[HSE06 with spin–orbit coupling] Al2B2CaO7 (R-3c), holes (remark: The holes are so heavy that they may hop rather than move in bands, which the calculation assumes): thermoelectric power at 900 K and a carrier density of 1e+18 cm⁻³ = 862 μV/K, thermoelectric power at 900 K and a carrier density of 1e+19 cm⁻³ = 664 μV/K, thermoelectric power at 900 K and a carrier density of 1e+20 cm⁻³ = 465 μV/K, thermoelectric power at 900 K and a carrier density of 1e+21 cm⁻³ = 265 μV/K